Simulation summary

## gamma-LiFeO₂, for T = 300 K
r2SCAN+U results
lattice thermal conductivity along the a axis within a single 100 nm grain: 4.4 W/m-K
single-grain lattice thermal conductivity κ_l (b axis, 100 nm grain): 4.4 W/m-K
κ_L ∥ c (within one 100 nm grain): 4.0 W/m-K

## Ca2ZnPN (P21/m), at 300 K
r2SCAN results
lattice thermal conductivity along the a axis within a single 100 nm grain: 3.4 W/m-K
single-grain lattice thermal conductivity κ_l (b axis, 100 nm grain): 4.7 W/m-K
κ_L ∥ c (within one 100 nm grain): 2.2 W/m-K

## Se2F (P1), at 300 K
r2SCAN+rVV10 results
lattice thermal conductivity along the a axis within a single 100 nm grain: 0.46 W/m-K
single-grain lattice thermal conductivity κ_l (b axis, 100 nm grain): 0.43 W/m-K
κ_L ∥ c (within one 100 nm grain): 0.64 W/m-K

## monoclinic B₈O (Pm), for T = 300 K
r2SCAN results
lattice thermal conductivity along the a axis within a single 100 nm grain: 32 W/m-K
single-grain lattice thermal conductivity κ_l (b axis, 100 nm grain): 29 W/m-K
κ_L ∥ c (within one 100 nm grain): 27 W/m-K

## alpha-LiSiON, for T = 300 K
r2SCAN results
lattice thermal conductivity along the a axis within a single 100 nm grain: 14 W/m-K
single-grain lattice thermal conductivity κ_l (b axis, 100 nm grain): 7.2 W/m-K
κ_L ∥ c (within one 100 nm grain): 16 W/m-K

## orthorhombic LiVPO₄ (Cmcm), for T = 300 K
r2SCAN+U results
lattice thermal conductivity along the a axis within a single 100 nm grain: 10 W/m-K
single-grain lattice thermal conductivity κ_l (b axis, 100 nm grain): 8.4 W/m-K
κ_L ∥ c (within one 100 nm grain): 11 W/m-K

## monoclinic Fe₆Ga₅ (C2/m), for T = 600 K
r2SCAN results
remark: metallic, and in good metals electrons carry most of the heat; the lattice part leaves out scattering by electrons, so may be too high
lattice thermal conductivity along the a axis within a single 100 nm grain: 1.4 W/m-K
single-grain lattice thermal conductivity κ_l (b axis, 100 nm grain): 1.2 W/m-K
κ_L ∥ c (within one 100 nm grain): 1.2 W/m-K

## monoclinic Ag₂Ni₃F₈ (C2/m), for T = 300 K
r2SCAN+U results
lattice thermal conductivity along the a axis within a single 100 nm grain: 1.2 W/m-K
single-grain lattice thermal conductivity κ_l (b axis, 100 nm grain): 1.6 W/m-K
κ_L ∥ c (within one 100 nm grain): 1.9 W/m-K

## tetragonal SrMg₂V₂O₈ (I4₁cd), for T = 300 K
r2SCAN results
lattice thermal conductivity along the a axis within a single 100 nm grain: 1.4 W/m-K
single-grain lattice thermal conductivity κ_l (b axis, 100 nm grain): 1.4 W/m-K
κ_L ∥ c (within one 100 nm grain): 2.1 W/m-K

## orthorhombic La₃NS₃ (Pnma), for T = 600 K
r2SCAN results
lattice thermal conductivity along the a axis within a single 100 nm grain: 0.65 W/m-K
single-grain lattice thermal conductivity κ_l (b axis, 100 nm grain): 1.6 W/m-K
κ_L ∥ c (within one 100 nm grain): 0.70 W/m-K

## monoclinic Fe(SeO₄)F (C2/c), for T = 300 K
r2SCAN+U results
lattice thermal conductivity along the a axis within a single 100 nm grain: 3.7 W/m-K
single-grain lattice thermal conductivity κ_l (b axis, 100 nm grain): 1.6 W/m-K
κ_L ∥ c (within one 100 nm grain): 3.8 W/m-K

## Y2O2(SO4) (C2/c), at 300 K
r2SCAN results
lattice thermal conductivity along the a axis within a single 100 nm grain: 2.5 W/m-K
single-grain lattice thermal conductivity κ_l (b axis, 100 nm grain): 4.5 W/m-K
κ_L ∥ c (within one 100 nm grain): 4.0 W/m-K

## monoclinic LaTi(PO₄)₂ (C2), for T = 300 K
r2SCAN+U results
lattice thermal conductivity along the a axis within a single 100 nm grain: 2.0 W/m-K
single-grain lattice thermal conductivity κ_l (b axis, 100 nm grain): 2.9 W/m-K
κ_L ∥ c (within one 100 nm grain): 2.0 W/m-K

## ZrGeTeSe3 (Cmc21), at 300 K
r2SCAN+rVV10 results
lattice thermal conductivity along the a axis within a single 100 nm grain: 6.4 W/m-K
single-grain lattice thermal conductivity κ_l (b axis, 100 nm grain): 0.53 W/m-K
κ_L ∥ c (within one 100 nm grain): 1.8 W/m-K

## KHoP4O12 (C2/c), at 600 K
r2SCAN results
lattice thermal conductivity along the a axis within a single 100 nm grain: 1.1 W/m-K
single-grain lattice thermal conductivity κ_l (b axis, 100 nm grain): 0.97 W/m-K
κ_L ∥ c (within one 100 nm grain): 0.97 W/m-K

## trigonal Sm₂O₂Se (P3̄m1), for T = 600 K
r2SCAN results
lattice thermal conductivity along the a axis within a single 100 nm grain: 5.5 W/m-K
single-grain lattice thermal conductivity κ_l (b axis, 100 nm grain): 5.5 W/m-K
κ_L ∥ c (within one 100 nm grain): 3.5 W/m-K

## monoclinic Y₂Ti₂O₇ (C2/m), for T = 300 K
r2SCAN results
lattice thermal conductivity along the a axis within a single 100 nm grain: 3.1 W/m-K
single-grain lattice thermal conductivity κ_l (b axis, 100 nm grain): 2.5 W/m-K
κ_L ∥ c (within one 100 nm grain): 2.6 W/m-K

## CuAlP2Se6 (R3), at 600 K
r2SCAN+rVV10 results
lattice thermal conductivity along the a axis within a single 100 nm grain: 1.1 W/m-K
single-grain lattice thermal conductivity κ_l (b axis, 100 nm grain): 1.1 W/m-K
κ_L ∥ c (within one 100 nm grain): 0.29 W/m-K

## monoclinic Ba₆Te₃SeS₂ (C2/m), for T = 300 K
r2SCAN+rVV10 results
lattice thermal conductivity along the a axis within a single 100 nm grain: 2.2 W/m-K
single-grain lattice thermal conductivity κ_l (b axis, 100 nm grain): 2.1 W/m-K
κ_L ∥ c (within one 100 nm grain): 2.5 W/m-K

## BaCo2Si2O7 (C2/c), at 600 K
r2SCAN+U results
lattice thermal conductivity along the a axis within a single 100 nm grain: 0.83 W/m-K
single-grain lattice thermal conductivity κ_l (b axis, 100 nm grain): 1.2 W/m-K
κ_L ∥ c (within one 100 nm grain): 1.2 W/m-K

## double perovskite Sr₂InOsO₆, for T = 600 K
r2SCAN results
lattice thermal conductivity along the a axis within a single 100 nm grain: 2.0 W/m-K
single-grain lattice thermal conductivity κ_l (b axis, 100 nm grain): 1.9 W/m-K
κ_L ∥ c (within one 100 nm grain): 2.0 W/m-K

## SrO3 (Aea2), at 300 K
r2SCAN results
κ_L ∥ c (within one 100 nm grain): 1.8 W/m-K

## monoclinic Li₄Sr₃Si₂N₆ (C2/m), for T = 300 K
r2SCAN results
lattice thermal conductivity along the a axis within a single 100 nm grain: 2.5 W/m-K
single-grain lattice thermal conductivity κ_l (b axis, 100 nm grain): 2.3 W/m-K
κ_L ∥ c (within one 100 nm grain): 2.7 W/m-K

## orthorhombic Cu₂(OH)₃Cl (Pnma), for T = 300 K
r2SCAN results
lattice thermal conductivity along the a axis within a single 100 nm grain: 3.9 W/m-K
single-grain lattice thermal conductivity κ_l (b axis, 100 nm grain): 2.9 W/m-K
κ_L ∥ c (within one 100 nm grain): 2.2 W/m-K